Simulation summary

Cr3FeTe6Ti in R3, no. 146 by r²SCAN => total magnetic moment 8.00 μB/formula unit
BFe6Si2 in P-62m, no. 189 by PBEsol+SOC => total magnetic moment 12.18 μB per formula unit
AuLiTi in I4mm, no. 107 by mTASK (remark: not the ground state) => net magnetic moment per f.u. 1.31 μ_B
Na2ZnSiO4 (sodium zinc orthosilicate) in Pc, no. 7 by r²SCANh => net magnetic moment per f.u. 0.00 μ_B
La3N2Sn in Pmmn, no. 59 by r²SCAN => total magnetic moment 0.00 μB/formula unit
CaGa4NaP4 in P-3m1, no. 164 by PBEsol => total magnetic moment per formula unit 0.00 μB
Lu16O56SbTi15 in R-3m, no. 166 by r²SCAN => total magnetic moment 0.00 μB per formula unit
Hf2N2S in Immm, no. 71 by HSE06 => total spin moment per formula unit 0.00 μB
Ca2ScNbO6 in P21/c by r²SCAN => magnetic moment 0.00 μB/formula unit
AuRa2Sb in Fm-3m, no. 225 by r²SCAN => net magnetic moment 0.00 μB per formula unit
GaPtZr in Pnma, no. 62 by r²SCAN => magnetic moment 0.00 μB per formula unit
CsRbIrF6 in P312 by r²SCAN => net magnetic moment 1.00 μB per formula unit
Ba4Bi2I in I-42d, no. 122 by r²SCAN+rVV10 => magnetic moment 0.98 μB/formula unit
Ca2CoO12Si4Zn in C2, no. 5 by PBE+U (remark: another spin order may be lower) => magnetic moment 3.0 μB/formula unit
TiGa4C4 in P-3m1 by r²SCAN => total magnetic moment 0.00 μB/formula unit
CdRhCo2C in P4/mmm by mBEEF (remark: another spin order may be lower) => net moment 2.37 μB/formula unit
MnRh in Pm-3m by PW91 (remark: other calculations of this phase find no net moment) => net moment per formula unit 4.09 μB
AgDyGe in P-62m, no. 189 by r²SCAN (remark: 4f moments left out) => total magnetic moment 0.00 μB/formula unit
BiFeO3 (bismuth ferrite) in R3c, no. 161 by r²SCAN (remark: not the ground state) => total spin moment 4.79 μB/formula unit
WC-type CrC in P-6m2 by r²SCAN => net magnetic moment per f.u. 0.00 μ_B
AgMnAlTe3 in P1 by optB86b-vdW => net magnetic moment 0.00 μB per formula unit
MnIrSn in F-43m by PBE0 (remark: in its own antiferromagnetic order) => total magnetic moment 0.00 μB/formula unit
LaGd3Y4Bi4 in C2/m by HSE06 (remark: another spin order may be lower) => magnetic moment 26.48 μB/formula unit
Zr2BN in Cmcm by r²SCAN => net magnetic moment per f.u. 0.00 μ_B